TPSS predicts that zincblende lead monotelluride (F-43m) has a conventional cell volume of 395.9 Å³ and a number of formula units Z of 4. GGA-PBEsol gives Zn<sub>2</sub>Hg<sub>2</sub>MgSe<sub>5</sub> (R3m) a unit cell volume (hexagonal axes) of 769.0 Å³ and a number of formula units Z of 3. r²SCAN gives CsIrS2 (#160) a unit cell volume (hexagonal axes) of 271.6 Å³ and a number of atoms in the cell of 12. r²SCAN predicts that Fr3NdSb2O6 (P-3m1) has a unit-cell volume of 289.4 Å³ and a number of formula units Z of 1. GGA-PBEsol predicts that ruthenium diselenide (RuSe<sub>2</sub>) (Pnnm) has a unit cell volume of 107.8 Å³ and a number of formula units Z of 2. HSE06 gives scheelite-type strontium tungsten oxide a volume of the conventional unit cell (Z = 4) of 355.4 Å³. HSE06 predicts that ScIr2CuB2 (Cmmm) has a unit cell volume of 148.4 Å³ and a number of formula units Z of 2. GGA-PBEsol gives Sc<sub>3</sub>SbTe<sub>2</sub> (C2/c) a conventional cell volume (Z = 4) of 589.0 Å³. r²SCAN predicts that Tl<sub>2</sub>YBa (P4/mmm) has a conventional cell volume (4 atoms) of 128.9 Å³. r²SCAN gives CdSnO3 (Pnma) a conventional cell volume of 244.2 Å³, a number of formula units Z of 4 and a volume per atom of 12.21 Å³. GGA-PBEsol predicts that D023 hafnium trialuminide (I4/mmm) has a unit cell volume (16 atoms) of 268.0 Å³. GGA-PBE gives Ni<sub>2</sub>GeSi (P2<sub>1</sub>/m) a volume of the unit cell of 104.0 Å³ and a number of formula units Z of 2. GGA-PBEsol predicts that In<sub>2</sub>ZnS<sub>2</sub>Te<sub>2</sub> (P1) has a unit-cell volume (Z = 1) of 196.5 Å³ and a volume per atom of 28.07 Å³. PBE+D3(BJ) predicts that Bi<sub>2</sub>Y<sub>2</sub>PCl (P3m1) has a unit-cell volume of 336.1 Å³, a number of formula units Z of 2 and a volume per atom of 28.01 Å³. r²SCAN predicts that Tb3OsB7 (Cmcm) has a unit cell volume (Z = 4) of 521.4 Å³. PBE+D3(BJ) gives ZnSiCS (R3m) a unit cell volume (hexagonal axes) of 185.0 Å³, a number of formula units Z of 3 and a volume per atom of 15.41 Å³.